crystal	symmetry	theory	result
Ca₂Zn₆Sn	P3̄m1	r2SCAN meta-GGA	mean Bader charge (Ca) 1.36 e; mean Bader charge (Zn) -0.31 e; mean Bader charge (Sn) -0.84 e
TiMoN	Imma	r²SCAN+SOC	energy of formation -0.91 eV/atom